Task: estimate the DFT (r2SCAN) result for CuPt-type InGaP$_2$ (at 600 K).
Answer: median free path ℓ of the phonons that carry heat 130 nm, median phonon group velocity (heat-carrying modes) 2.6 km s⁻¹ and median τ$_{ph}$ (heat carriers) 53 ps

Task: estimate the DFT (r2SCAN) result for BaBiF$_7$ in Pa$\bar{3}$, #205 (at 300 K).
Answer: median free path ℓ of the phonons that carry heat 7.7 nm, median phonon group velocity (heat-carrying modes) 1.6 km s⁻¹ and median τ$_{ph}$ (heat carriers) 4.6 ps

Q: What does DFT (r2SCAN) give for CdP2 in I4122 (at 600 K)?
A: The median free path ℓ of the phonons that carry heat is 42 nm, the median phonon group velocity (heat-carrying modes) is 2.4 km s⁻¹ and the median τ$_{ph}$ (heat carriers) is 15 ps.

Q: What does DFT (r2SCAN) give for FePSe in P2$_1$/c, #14 (at 600 K)?
A: The median free path ℓ of the phonons that carry heat is 38 nm, the median phonon group velocity (heat-carrying modes) is 3.8 km s⁻¹ and the median τ$_{ph}$ (heat carriers) is 9.3 ps.

Task: estimate the DFT (r2SCAN) result for K2Zn2Be2Si3O11 in Imma (at 300 K).
Answer: median free path ℓ of the phonons that carry heat 26 nm, median phonon group velocity (heat-carrying modes) 3.3 km s⁻¹ and median τ$_{ph}$ (heat carriers) 7.8 ps

Q: What does r2SCAN+rVV10 give for InGa$_3$Sb$_4$ in P$\bar{4}$3m, #215 (at 300 K)?
A: The median free path ℓ of the phonons that carry heat is 210 nm, the median phonon group velocity (heat-carrying modes) is 2.1 km s⁻¹ and the median τ$_{ph}$ (heat carriers) is 100 ps.

Q: What does r2SCAN+rVV10 give for Ga$_2$AlAsTe$_3$ in Cm, #8 (at 600 K)?
A: The median free path ℓ of the phonons that carry heat is 18 nm, the median phonon group velocity (heat-carrying modes) is 1.7 km s⁻¹ and the median τ$_{ph}$ (heat carriers) is 11 ps.

Task: estimate the DFT (r2SCAN) result for CuFe2Rh3S8 in R3m (at 600 K).
Answer: median free path ℓ of the phonons that carry heat 58 nm, median phonon group velocity (heat-carrying modes) 2.9 km s⁻¹ and median τ$_{ph}$ (heat carriers) 15 ps